DFT results

Within r2SCAN meta-GGA, LaYAg<sub>4</sub> (Cmmm, #65) is found to have a shear modulus of 22.0 GPa, an elastic modulus of 60.0 GPa, a Poisson's ratio σ of 0.36, a theoretical density of 8.02 g cm⁻³, a bulk modulus B of 71.2 GPa and an A^U of 1.1. Within r2SCAN meta-GGA, Fe<sub>2</sub>NiIr<sub>5</sub> (I4/mmm, #139) is found to have a shear modulus of 155 GPa, an elastic modulus of 395 GPa, a Poisson's ratio σ of 0.27, a theoretical density of 17.6 g cm⁻³, a bulk modulus B of 290 GPa and an A^U of 0.46. Within r2SCAN meta-GGA, OsIr3Al5 (I4mm) is found to have a shear modulus of 98 GPa and an elastic modulus of 258 GPa. Ti2Mo9Tc (P-3m1) was studied in r2SCAN meta-GGA, where its shear modulus equals 109 GPa and its elastic modulus equals 285 GPa. Within r2SCAN+U, TmCrTeO<sub>6</sub> (P-31c, #163) is found to have a shear modulus of 87.7 GPa, an elastic modulus of 225 GPa, a Poisson's ratio σ of 0.28, a theoretical density of 6.87 g cm⁻³, a bulk modulus B of 166 GPa and an A^U of 0.42. PrIrP (I4<sub>1</sub>md, #109) was studied in r2SCAN meta-GGA, where its shear modulus equals 48.6 GPa, its elastic modulus equals 131 GPa, its Poisson's ratio σ equals 0.35, its theoretical density equals 9.97 g cm⁻³, its bulk modulus B equals 143 GPa and its A^U equals 0.12. Sc2CrMn3 (C2) was studied in r2SCAN meta-GGA, where its shear modulus equals 47.7 GPa, its elastic modulus equals 114 GPa, its Poisson's ratio σ equals 0.20, its theoretical density equals 4.83 g cm⁻³, its bulk modulus B equals 63.1 GPa and its A^U equals 0.25. LaNb<sub>2</sub>Ru<sub>2</sub> (I4/mmm, #139) was studied in r2SCAN meta-GGA, where its shear modulus equals 31.1 GPa, its elastic modulus equals 86.8 GPa, its Poisson's ratio σ equals 0.40, its theoretical density equals 8.39 g cm⁻³, its bulk modulus B equals 137 GPa and its A^U equals 1.2. Within r2SCAN meta-GGA, SrCu<sub>2</sub>AlSi (Imm2, #44) is found to have a shear modulus of 45.8 GPa, an elastic modulus of 115 GPa, a Poisson's ratio σ of 0.26, a theoretical density of 4.92 g cm⁻³, a bulk modulus B of 79.5 GPa and an A^U of 0.39. Y<sub>3</sub>Au<sub>2</sub>Al<sub>7</sub> (R-3m, #166) was studied in r2SCAN meta-GGA, where its shear modulus equals 64.2 GPa, its elastic modulus equals 158 GPa, its Poisson's ratio σ equals 0.23, its theoretical density equals 6.10 g cm⁻³, its bulk modulus B equals 98.2 GPa and its A^U equals 0.04. Within r2SCAN meta-GGA, ZrNi4Ru (F-43m) is found to have a shear modulus of 98.5 GPa, an elastic modulus of 254 GPa, a Poisson's ratio σ of 0.29, a theoretical density of 9.35 g cm⁻³, a bulk modulus B of 202 GPa and an A^U of 0.05. Within r2SCAN meta-GGA, Be<sub>10</sub>O<sub>7</sub>N<sub>2</sub> (P3m1, #156) is found to have a shear modulus of 169 GPa and an elastic modulus of 404 GPa. Within r2SCAN meta-GGA, TlIn5S6 (P21/m) is found to have a shear modulus of 19 GPa and an elastic modulus of 49 GPa. NiFeSe<sub>4</sub> (P2<sub>1</sub>/c, #14) was studied in r2SCAN meta-GGA, where its shear modulus equals 76.0 GPa, its elastic modulus equals 178 GPa, its Poisson's ratio σ equals 0.17, its theoretical density equals 6.95 g cm⁻³, its bulk modulus B equals 90.6 GPa and its A^U equals 0.10. Sc<sub>5</sub>Zr<sub>4</sub>N<sub>10</sub> (C2/m, #12) was studied in r2SCAN meta-GGA, where its shear modulus equals 151 GPa, its elastic modulus equals 367 GPa, its Poisson's ratio σ equals 0.22, its theoretical density equals 5.25 g cm⁻³, its bulk modulus B equals 215 GPa and its A^U equals 0.02. Within r2SCAN+rVV10, CsBeCl<sub>3</sub> (C2/m, #12) is found to have a shear modulus of 7.6 GPa, an elastic modulus of 19.7 GPa, a Poisson's ratio σ of 0.30, a theoretical density of 3.00 g cm⁻³, a bulk modulus B of 15.9 GPa and an A^U of 0.56. Within r2SCAN meta-GGA, YSb<sub>5</sub>O<sub>12</sub> (R-3m, #166) is found to have a shear modulus of 61.1 GPa, an elastic modulus of 153 GPa, a Poisson's ratio σ of 0.25, a theoretical density of 6.06 g cm⁻³, a bulk modulus B of 100 GPa and an A^U of 0.47. Ca<sub>2</sub>NiIrO<sub>6</sub> (C2/m, #12) was studied in r2SCAN+U, where its shear modulus equals 54.7 GPa, its elastic modulus equals 147 GPa, its Poisson's ratio σ equals 0.34, its theoretical density equals 6.21 g cm⁻³, its bulk modulus B equals 153 GPa and its A^U equals 0.83. Within r2SCAN meta-GGA, VSb (Pnma, #62) is found to have a shear modulus of 55.9 GPa, an elastic modulus of 136 GPa, a Poisson's ratio σ of 0.22, a theoretical density of 6.95 g cm⁻³, a bulk modulus B of 79.1 GPa and an A^U of 1.3. Within r2SCAN meta-GGA, alpha-Cu<sub>3</sub>(AsO<sub>4</sub>)<sub>2</sub> (P2<sub>1</sub>/c, #14) is found to have a shear modulus of 49.5 GPa, an elastic modulus of 129 GPa, a Poisson's ratio σ of 0.30, a theoretical density of 5.24 g cm⁻³, a bulk modulus B of 109 GPa and an A^U of 0.26. Experimentally, Cu3(AsO4)2 (P21/c) has a density of 5.16 g/cm³ (monoclinic). La<sub>3</sub>GaO (C2/m, #12) was studied in r2SCAN+rVV10, where its shear modulus equals 22.0 GPa, its elastic modulus equals 55.2 GPa, its Poisson's ratio σ equals 0.25, its theoretical density equals 5.75 g cm⁻³, its bulk modulus B equals 34.9 GPa and its A^U equals 0.90. ZrTi<sub>2</sub>N<sub>3</sub> (Immm, #71) was studied in r2SCAN meta-GGA, where its shear modulus equals 172.2 GPa and its elastic modulus equals 427 GPa. Within r2SCAN+U, Na3Ni2RuO6 (C2/m) is found to have a shear modulus of 73.3 GPa, an elastic modulus of 183 GPa, a Poisson's ratio σ of 0.25, a theoretical density of 5.06 g cm⁻³, a bulk modulus B of 121 GPa and an A^U of 0.23. Within r2SCAN+U+rVV10, CaMn<sub>3</sub>Cl<sub>8</sub> (R-3m, #166) is found to have a shear modulus of 12.2 GPa, an elastic modulus of 31.1 GPa, a Poisson's ratio σ of 0.27, a theoretical density of 2.82 g cm⁻³, a bulk modulus B of 19.9 GPa and an A^U of 2.2.